With r²SCAN+rVV10, we obtain for amorphous In73Si27 oxide (remark: a learned potential made the glass) a mean Born effective charge of indium of 3.26 e, a mean Born effective charge of oxygen of -1.99 e and a mean Born effective charge of silicon of 3.25 e. Calculations on glassy Zr18.2Pb9.1Ti9.1O63.6 with r²SCAN+rVV10 (remark: a learned potential made the glass) yield a mean Born effective charge of oxygen of -2.63 e, a mean Born effective charge of lead of 3.17 e, a mean Born effective charge of titanium of 4.78 e and a mean Born effective charge of zirconium of 5.24 e. With r²SCAN+rVV10, we obtain for glassy Zr21Si9.7Hf2.7O66.7 (remark: a learned potential made the glass) a mean Born effective charge of hafnium of 4.85 e, a mean Born effective charge of oxygen of -2.29 e, a mean Born effective charge of silicon of 3.62 e and a mean Born effective charge of zirconium of 4.99 e.